Within r²SCAN+rVV10, GeSbSe2I (C2/m) is found to have an E_form of -0.26 eV atom⁻¹.
Dy on Cd's site in CdZnTe2 (Cm) (site 2a at 0 0 0, in the growth that favours it most) was studied in r²SCAN+rVV10 with HSE06 band edges (remark: further charges may be stable), where its formation energy for E_F in the middle of the band gap equals 1.13 eV.